HSE06 hybrid DFT gives Na3Li2AtO6 (C2/m) a calculated band gap of 2.9 eV.

r2SCAN meta-GGA gives BaSrCu4Si2 (P-6m2) a formation energy per atom of -0.3 eV atom⁻¹.

r2SCAN meta-GGA predicts that a neutral vacancy on the Sb sublattice in NiAs-type PtSb (P6_3/mmc) (Sb-rich) has a formation energy of the unrelaxed defect of 1.83 eV and a change in net magnetisation of 0.0 μB.

r²SCAN+rVV10 predicts that GdScH2Br4 (P-6m2) has a formation energy per atom of -1.6 eV atom⁻¹.

r²SCAN+rVV10 and r²SCAN gives Cs3BiSe3 (P2_13) (remark: signs depend on the cell's orientation) a piezo constant e14 of 0.01 C m⁻².

r²SCAN+rVV10 gives MgCd4Te5 (R3m) an in-plane (ab) hole effective mass of 0.63 m_0 and a m*h,∥c of 4.3 m_0.

HSE06 hybrid DFT predicts that the (100) In5GaSb6 surface (C2) (13.7 Å film) (remark: doubtful: it includes the strain energy of another functional's geometry) has a specific surface energy of 0.4 J m⁻².

DFT (PBEsol) gives a neutral Sc-on-Pd antisite (site 3 of 3) in Ba2ScPd4Sn3 (P-4m2) (30-atom cell, from the pure elements) a formation energy of 2.1 eV.